Computed values

compound; symmetry; theory; result; measured
orthorhombic Y3GaTe2; Immm, no. 71; r2SCAN+rVV10; "E_hull 19 meV atom⁻¹; cohesive energy of the solid 4.85 eV/atom; N(EF) 0.25 per eV per atom; unenhanced Sommerfeld coefficient γ 3.54 mJ/(mol K²); ρ_calc 5.84 g/cm³; ΔHf (incl. SOC) -1.331 eV/atom"; -
tetragonal MgPd14Ga; P4/mmm, no. 123; DFT-r2SCAN; "E_hull 16 meV atom⁻¹; cohesive energy of the solid 4.12 eV/atom; N(EF) 1.13 per eV per atom; unenhanced Sommerfeld coefficient γ 42.7 mJ/(mol K²); ρ_calc 11.05 g/cm³"; -
orthorhombic ScCo2Ga3; Cmcm, no. 63; DFT-r2SCAN; "E_hull 75 meV atom⁻¹; cohesive energy of the solid 4.01 eV/atom; N(EF) 0.48 per eV per atom; unenhanced Sommerfeld coefficient γ 6.78 mJ/(mol K²); ρ_calc 7.05 g/cm³"; -
orthorhombic La5IrIn2; Pbam, no. 55; DFT-r2SCAN; "E_hull 2 meV atom⁻¹; cohesive energy of the solid 4.57 eV/atom; N(EF) 0.94 per eV per atom; unenhanced Sommerfeld coefficient γ 17.68 mJ/(mol K²); ρ_calc 7.16 g/cm³; ΔHf (incl. SOC) -0.621 eV/atom"; -
tetragonal Nb2PdAu; P4/mmm, no. 123; DFT-r2SCAN; "E_hull 41 meV atom⁻¹; cohesive energy of the solid 5.34 eV/atom; N(EF) 0.63 per eV per atom; unenhanced Sommerfeld coefficient γ 6.00 mJ/(mol K²); ρ_calc 12.19 g/cm³; ΔHf (incl. SOC) -0.268 eV/atom"; -
cubic PdPtCu4; F-43m, no. 216; DFT-r2SCAN; "E_hull 74 meV atom⁻¹; cohesive energy of the solid 4.30 eV/atom; N(EF) 0.31 per eV per atom; unenhanced Sommerfeld coefficient γ 4.32 mJ/(mol K²); ρ_calc 12.2 g/cm³; ΔHf (incl. SOC) -0.066 eV/atom"; -
rhombohedral Ir3Zn2; R-3m, no. 166; DFT-r2SCAN; "E_hull 50 meV atom⁻¹; cohesive energy of the solid 5.01 eV/atom; N(EF) 0.44 per eV per atom; unenhanced Sommerfeld coefficient γ 5.15 mJ/(mol K²); ρ_calc 16.89 g/cm³; ΔHf (incl. SOC) -0.145 eV/atom"; -
hexagonal YMg7; P-6m2, no. 187; DFT-r2SCAN; "E_hull 53 meV atom⁻¹; cohesive energy of the solid 2.01 eV/atom; N(EF) 0.56 per eV per atom; unenhanced Sommerfeld coefficient γ 10.64 mJ/(mol K²); ρ_calc 2.21 g/cm³"; -
La2Rh4PdAs3; P-4m2; DFT-r2SCAN; "E_hull 62 meV atom⁻¹; cohesive energy of the solid 5.18 eV/atom; N(EF) 0.47 per eV per atom; unenhanced Sommerfeld coefficient γ 11.0 mJ/(mol K²); ρ_calc 9.13 g/cm³"; -
orthorhombic NdNiGa; Pnma, no. 62; DFT-r2SCAN; "E_hull 0.0 meV atom⁻¹; N(EF) 0.63 per eV per atom; unenhanced Sommerfeld coefficient γ 4.44 mJ/(mol K²); ρ_calc 7.99 g/cm³"; -
Zr2Ti2In3; Cmmm; DFT-r2SCAN; "E_hull 52 meV atom⁻¹; cohesive energy of the solid 4.29 eV/atom; N(EF) 0.50 per eV per atom; unenhanced Sommerfeld coefficient γ 8.33 mJ/(mol K²); ρ_calc 7.15 g/cm³"; -
Ti2MnCoRh2Al2; P-4m2; DFT-r2SCAN; "E_hull 5 meV atom⁻¹; cohesive energy of the solid 5.18 eV/atom; N(EF) 0.40 per eV per atom; unenhanced Sommerfeld coefficient γ 7.60 mJ/(mol K²); ρ_calc 7.06 g/cm³"; -
monoclinic trinickel diarsenide (Ni3As2); C2/m, no. 12; DFT-r2SCAN; "E_hull 82 meV atom⁻¹; cohesive energy of the solid 4.15 eV/atom; N(EF) 0.50 per eV per atom; unenhanced Sommerfeld coefficient γ 5.85 mJ/(mol K²); ρ_calc 8.32 g/cm³"; Ni3As2 (tetragonal): density = 7.86 g/cm³ (273 K)
cubic CaRh3O4; Pm-3n, no. 223; DFT-r2SCAN; "E_hull 39 meV atom⁻¹; cohesive energy of the solid 5.14 eV/atom; N(EF) 0.52 per eV per atom; unenhanced Sommerfeld coefficient γ 9.76 mJ/(mol K²); ρ_calc 7.46 g/cm³"; -
tetragonal Sr4Ag2N; I4/mmm, no. 139; DFT-r2SCAN; "E_hull 80 meV atom⁻¹; cohesive energy of the solid 2.91 eV/atom; N(EF) 0.44 per eV per atom; unenhanced Sommerfeld coefficient γ 7.35 mJ/(mol K²); ρ_calc 4.48 g/cm³"; -
hexagonal Sc6CuAs2; P-62m, no. 189; DFT-r2SCAN; "E_hull 23 meV atom⁻¹; cohesive energy of the solid 4.54 eV/atom; N(EF) 0.53 per eV per atom; unenhanced Sommerfeld coefficient γ 11.34 mJ/(mol K²); ρ_calc 4.43 g/cm³"; -
orthorhombic LaPdZnAl2; Imm2, no. 44; DFT-r2SCAN; "E_hull 82 meV atom⁻¹; cohesive energy of the solid 3.97 eV/atom; N(EF) 0.55 per eV per atom; unenhanced Sommerfeld coefficient γ 6.50 mJ/(mol K²); ρ_calc 5.99 g/cm³"; -
tetragonal ZrNi4Al8; I4/mmm, no. 139; DFT-r2SCAN; "E_hull 24 meV atom⁻¹; cohesive energy of the solid 4.69 eV/atom; N(EF) 0.46 per eV per atom; unenhanced Sommerfeld coefficient γ 14.2 mJ/(mol K²); ρ_calc 5.04 g/cm³"; -
monoclinic Ba3Pd4P4; C2/m, no. 12; DFT-r2SCAN; "E_hull 52 meV atom⁻¹; cohesive energy of the solid 4.24 eV/atom; N(EF) 0.51 per eV per atom; unenhanced Sommerfeld coefficient γ 13.1 mJ/(mol K²); ρ_calc 6.66 g/cm³"; -
Ba7La; Fm-3m; DFT-r2SCAN; "E_hull 79 meV atom⁻¹; cohesive energy of the solid 2.19 eV/atom; N(EF) 0.97 per eV per atom; unenhanced Sommerfeld coefficient γ 18.40 mJ/(mol K²); ρ_calc 3.71 g/cm³"; -
cubic PdBe5; F-43m, no. 216; DFT-r2SCAN; "E_hull 0.0 meV atom⁻¹; cohesive energy of the solid 4.17 eV/atom; N(EF) 0.15 per eV per atom; unenhanced Sommerfeld coefficient γ 2.22 mJ/(mol K²); ρ_calc 4.72 g/cm³"; PdBe5 (phase not stated): density = 4.67 g/cm³ (X-ray density)
VAgSb; P4/nmm; DFT-r2SCAN; "E_hull 163 meV atom⁻¹; cohesive energy of the solid 3.38 eV/atom; N(EF) 0.45 per eV per atom; unenhanced Sommerfeld coefficient γ 3.15 mJ/(mol K²); ρ_calc 7.56 g/cm³; ΔHf (incl. SOC) -0.017 eV/atom"; -
tetragonal ScNi2Ge2; P4/nmm, no. 129; DFT-r2SCAN; "E_hull 39 meV atom⁻¹; cohesive energy of the solid 4.81 eV/atom; N(EF) 0.56 per eV per atom; unenhanced Sommerfeld coefficient γ 6.55 mJ/(mol K²); ρ_calc 6.92 g/cm³"; -
tetragonal La2AuGa3Al4; P-4m2, no. 115; DFT-r2SCAN; "E_hull 41 meV atom⁻¹; cohesive energy of the solid 4.03 eV/atom; N(EF) 0.23 per eV per atom; unenhanced Sommerfeld coefficient γ 5.5 mJ/(mol K²); ρ_calc 6.43 g/cm³; ΔHf (incl. SOC) -0.625 eV/atom"; -